intermetallic ScTaIr2 [P4/mmm]
functional: DFT-r2SCAN
ΔE_hull: 73 meV/atom
energy of cohesion: 7.37 eV atom⁻¹
N(EF): 0.67 per eV per atom
bare electronic specific heat coefficient γ: 6.28 mJ/(mol K²)
density ρ: 15.56 g/cm³
SOC-corrected formation energy: -0.807 eV atom⁻¹

Ni9Ge2Sb [P4/mmm]
functional: DFT-r2SCAN
ΔE_hull: 17 meV/atom
energy of cohesion: 4.54 eV atom⁻¹
N(EF): 0.32 per eV per atom
bare electronic specific heat coefficient γ: 9.1 mJ/(mol K²)
density ρ: 9.54 g/cm³
SOC-corrected formation energy: -0.187 eV atom⁻¹

intermetallic Sc10Ga3Bi3 [P-62m]
functional: DFT-r2SCAN
ΔE_hull: 9 meV/atom
energy of cohesion: 4.14 eV atom⁻¹
N(EF): 0.56 per eV per atom
bare electronic specific heat coefficient γ: 21.0 mJ/(mol K²)
density ρ: 5.90 g/cm³
SOC-corrected formation energy: -0.644 eV atom⁻¹

manganese nitride (Mn4N3) [I4/mmm]
functional: DFT-r2SCAN
ΔE_hull: 27 meV/atom
energy of cohesion: 4.46 eV atom⁻¹
N(EF): 0.34 per eV per atom
bare electronic specific heat coefficient γ: 5.60 mJ/(mol K²)
density ρ: 6.14 g/cm³

strontium lanthanum telluride (Sr4LaTe5) [I4/mmm]
functional: r²SCAN+rVV10
ΔE_hull: 19 meV/atom
energy of cohesion: 4.43 eV atom⁻¹
N(EF): 0.21 per eV per atom
bare electronic specific heat coefficient γ: 5.0 mJ/(mol K²)
density ρ: 5.19 g/cm³
SOC-corrected formation energy: -1.974 eV atom⁻¹

intermetallic Ti2Ni2Sn [Cmmm]
functional: DFT-r2SCAN
ΔE_hull: 102 meV/atom
energy of cohesion: 4.79 eV atom⁻¹
N(EF): 0.55 per eV per atom
bare electronic specific heat coefficient γ: 6.55 mJ/(mol K²)
density ρ: 7.19 g/cm³
SOC-corrected formation energy: -0.407 eV atom⁻¹

intermetallic ScCu4In [F-43m]
functional: DFT-r2SCAN
ΔE_hull: 0.0 meV/atom
energy of cohesion: 3.97 eV atom⁻¹
N(EF): 0.07 per eV per atom
bare electronic specific heat coefficient γ: 0.96 mJ/(mol K²)
density ρ: 7.97 g/cm³

intermetallic MnNiCu2 [P4/mmm]
functional: DFT-r2SCAN
ΔE_hull: 58 meV/atom
energy of cohesion: 4.01 eV atom⁻¹
N(EF): 0.24 per eV per atom
bare electronic specific heat coefficient γ: 2.24 mJ/(mol K²)
density ρ: 8.41 g/cm³

intermetallic CrZnAl2 [I-4m2]
functional: DFT-r2SCAN
ΔE_hull: 57 meV/atom
energy of cohesion: 3.14 eV atom⁻¹
N(EF): 0.40 per eV per atom
bare electronic specific heat coefficient γ: 3.76 mJ/(mol K²)
density ρ: 4.89 g/cm³

SrCaAgSn [F-43m]
functional: DFT-r2SCAN
ΔE_hull: 87 meV/atom
energy of cohesion: 3.04 eV atom⁻¹
N(EF): 0.55 per eV per atom
bare electronic specific heat coefficient γ: 5.20 mJ/(mol K²)
density ρ: 5.09 g/cm³
SOC-corrected formation energy: -0.536 eV atom⁻¹

CoRh4Ir4 [I4/mmm]
functional: DFT-r2SCAN
ΔE_hull: 24 meV/atom
energy of cohesion: 6.11 eV atom⁻¹
N(EF): 1.05 per eV per atom
bare electronic specific heat coefficient γ: 22.23 mJ/(mol K²)
density ρ: 16.74 g/cm³
SOC-corrected formation energy: -0.017 eV atom⁻¹

Zr4Zn2S [C2/m]
functional: DFT-r2SCAN
ΔE_hull: 33 meV/atom
energy of cohesion: 4.79 eV atom⁻¹
N(EF): 0.87 per eV per atom
bare electronic specific heat coefficient γ: 14.42 mJ/(mol K²)
density ρ: 6.45 g/cm³

protactinium hafnium selenide (PaHf2Se6) [C2/m]
functional: r²SCAN+rVV10
ΔE_hull: 61 meV/atom
energy of cohesion: 5.56 eV atom⁻¹
N(EF): 0.31 per eV per atom
bare electronic specific heat coefficient γ: 6.66 mJ/(mol K²)
density ρ: 7.19 g/cm³
SOC-corrected formation energy: -1.519 eV atom⁻¹

intermetallic Hf3ZrCo2 [Fmm2]
functional: DFT-r2SCAN
ΔE_hull: 84 meV/atom
energy of cohesion: 5.90 eV atom⁻¹
N(EF): 0.70 per eV per atom
bare electronic specific heat coefficient γ: 9.96 mJ/(mol K²)
density ρ: 11.39 g/cm³
SOC-corrected formation energy: -0.206 eV atom⁻¹

intermetallic Y3Co2Ga9 [Immm]
functional: DFT-r2SCAN
ΔE_hull: 30 meV/atom
energy of cohesion: 3.93 eV atom⁻¹
N(EF): 0.19 per eV per atom
bare electronic specific heat coefficient γ: 6.3 mJ/(mol K²)
density ρ: 7.00 g/cm³

Nd2Fe2Si2C [C2/m]
functional: DFT-r2SCAN
ΔE_hull: 0.0 meV/atom
N(EF): 0.29 per eV per atom
bare electronic specific heat coefficient γ: 4.83 mJ/(mol K²)
density ρ: 6.47 g/cm³
total magnetic moment μ_tot excluding 4f electrons: 0.00 μB per formula unit